First-principles data

Within DFT (r2SCAN), PtCoSi [F-43m] is found to have a unit cell volume of 163.4 Å³, a number of atoms in the cell of 12 and a volume per atom of 13.62 Å³.
Within PBE+D3(BJ), InGaS$_2$ [P$\bar{6}$m2, hexagonal] is found to have a unit cell volume (8 atoms) of 191.1 Å³ and a volume per atom of 23.89 Å³.
Within DFT (r2SCAN), BaPbSc$_4$O$_8$ [F$\bar{4}$3m, cubic] is found to have a unit cell volume of 827.5 Å³ and a number of atoms in the cell of 56.
Within DFT (r2SCAN), Sr$_3$CoNbN$_4$ [Pnna, orthorhombic] is found to have a unit cell volume (36 atoms) of 596.2 Å³ and a volume per atom of 16.56 Å³.